{"formula": "BaYSn₂", "sg": "#123", "xc": "r2SCAN meta-GGA", "volume of the conventional unit cell [Å³]": 128.3, "number of formula units Z": 1}
{"formula": "TiNb₃O₈", "sg": "#71", "xc": "r2SCAN meta-GGA", "volume of the conventional unit cell (Z = 2) [Å³]": 274.9, "volume per atom [Å³]": 11.45}